1. Ba$_{2}$SnS$_{4}$ (P2$_{1}$/m): r2SCAN+rVV10 hole eff. mass (b direction) 0.27 m_e, hole band mass in a direction inclined at 5° to [100] 4.0 m_e, hole effective mass at 5° from the c* axis 7.7 m_e
2. HfOS (P2$_{1}$3), sulfur-on-oxygen antisite: r2SCAN with HSE06 band edges (remark: further charges may be stable) zero-phonon line (ZPL) for electron capture at q = +1 3.17 eV, d$_{FC}$ (electron capture, initial charge state +1) 0.41 eV, avg. phonon energy (e⁻ capture at q = +1) 34 meV, photoluminescence peak energy for radiative recombination of a conduction-band electron with the defect in charge state +1 2.76 eV